We ran r2SCAN on trigonal F₆GaLiSi in P312, trigonal and found that its Ga 4s orbital occupancy per atom is 1.9, its occupied Ga 4s band centre relative to the VBM is -1.04 eV, its Ga 4p orbital occupancy per atom is 0.3, its occupied Ga 4p band centre relative to the VBM is -4.39 eV, its Si 3p orbital occupancy per atom is 0.7 and its occupied Si 3p band centre relative to the VBM is -6.10 eV. We ran r²SCAN+rVV10 on Sr2AgTe3 in Cmcm and found that its density of electronic states at εF is 0.63 per eV per atom. When the (001) surface of K2MgH4 in I4/mmm (20.1 Å film) is calculated with HSE06, the surface electron affinity χ is 0.6 eV. We ran r2SCAN on monoclinic CaMgO₇Si₂Sr in P2₁, monoclinic (at T = 300 K) and found that its lattice thermal conductivity along the a axis is 0.96 W/(m K), its lattice thermal conductivity along the b axis is 1.6 W/(m K) and its c-axis lattice thermal conductivity is 1.6 W/(m K). We ran r2SCAN on NaFeAs in P4/nmm (at 300 K) and found that its median phonon group velocity (heat-carrying modes, κ_max direction) is 1.7 km s⁻¹ and its median lifetime of phonons carrying heat along the best-conducting direction is 7.9 ps. When a tetragonal ordered Mg₀.₅Hg₀.₂₅Zn₀.₂₅S(100) slab in I-42m, tetragonal (thickness t = 14.2 Å) is calculated with PBEsol, the surface electron affinity χ is 4.2 eV. We ran r2SCAN on cubic Al₂CoRh in Fm-3m, cubic and found that its formation enthalpy is -0.8 eV per atom. We ran HSE06 on monoclinic GeSn₂Y₄ in C2/m, monoclinic and found that its computed band-gap energy is 0.0 eV. When trigonal CrTe₆Ti₂ in P-3m1, trigonal is calculated with r²SCAN+rVV10, the ρλ figure of merit along the worst transport axis is 83.1 ×10⁻¹⁶ Ω m² and the spin polarization P of the electric current is -1 %. We ran r2SCAN on orthorhombic PdY₂ in Pnma, orthorhombic and found that its modulus of elasticity in shear is 20.4 GPa, its Young's modulus is 55.2 GPa, its Poisson's coefficient ν is 0.36, its mass density is 6.16 g/cc, its B is 63.6 GPa and its universal anisotropy is 0.32. When a cubic ordered Cs₀.₂₅Rb₀.₇₅CdCl₃(110) slab in Im-3, cubic is calculated with r²SCAN+rVV10, the surface energy σ is 0.3 J m-2. We ran r²SCAN+U on ZnFeP2O7 in P-1 and found that its magnetization M is 0.0 μ_B/atom.